Task: estimate the PBEsol result for Cs3IrH6 [Fm-3m].
Answer: unit cell volume (Z = 4) 720.4 Å³

Task: estimate the r²SCAN+U result for Ti15SiO32 [I-4m2].
Answer: unit cell volume 1084 Å³, number of formula units Z 2 and volume per atom 11.29 Å³

Q: What does PET-OMat-S (machine-learned potential) give for Ga4As3P [Pmm2]?
A: The unit cell volume is 184.3 Å³ and the number of formula units Z is 1.

Task: estimate the SevenNet-0 (machine-learned potential) result for Ba3SnS4 [Pmm2].
Answer: unit cell volume 256.6 Å³ and number of atoms in the cell 8

Q: What does optB86b-vdW give for Bi2Sn3Se6 [R-3m]?
A: The unit cell volume (hexagonal axes) is 924.0 Å³, the number of atoms in the cell is 33 and the volume per atom is 28.00 Å³.

Task: estimate the r²SCAN+U result for Ca3Cu3(PO4)4 [P21/c].
Answer: unit cell volume (Z = 2) 637.5 Å³

Q: What does r2SCAN give for CsKGe2P2 [P3m1]?
A: The unit cell volume (6 atoms) is 162.1 Å³ and the volume per atom is 27.02 Å³.

Q: What does SevenNet-0 (machine-learned potential) give for hcp Sn [P63/mmc]?
A: The unit cell volume is 55.94 Å³, the number of atoms in the cell is 2 and the volume per atom is 27.97 Å³.

Q: What does PBEsol give for In2Al2P3As [R3m]?
A: The unit cell volume (hexagonal axes, 24 atoms) is 562.7 Å³ and the volume per atom is 23.45 Å³.

Task: estimate the r2SCAN result for ScAu2Ga [P63/mmc].
Answer: unit cell volume (8 atoms) 147.4 Å³

Q: What does revPBE give for MgCdSe2 [I-42d]?
A: The unit cell volume (16 atoms) is 466.7 Å³.

Task: estimate the PBEsol result for Co6PtNi5 [Immm].
Answer: unit cell volume (24 atoms) 260.0 Å³